When α-BaSn(PO₄)₂ is calculated with DD-r2SCANH with spin-orbit coupling, the calculated band gap is 8.21 eV. Measurements on it find an optical gap of 3.65 eV (UV absorption edge, UV-Vis absorption).
We ran r2SCAN+rVV10 on silicon telluride (space group P3̄1m) (absolute temperature 300 K) and found that its lattice thermal conductivity (a) is 4.5 W/(m K), its lattice thermal conductivity (b) is 4.5 W/(m K) and its lattice thermal conductivity (c) is 0.99 W/(m K).
We ran PET-OMat-S (machine-learned potential) on RbCd4P2Sb (space group R-3m) (remark: without LO-TO splitting) and found that its highest zone-center phonon frequency is 249 cm-1.
We ran r2SCAN+rVV10 on SrCd₂Cl₆ (space group P3̄1m) and found that its nearest neighbours (Cd–Cl) is 2.62 Å and its nearest neighbours (Sr–Cl) is 2.90 Å.